Ni7PtGeSi3 [Pm]
functional: DFT (PBE)
unit cell volume: 142.4 Å³
number of atoms in the cell: 12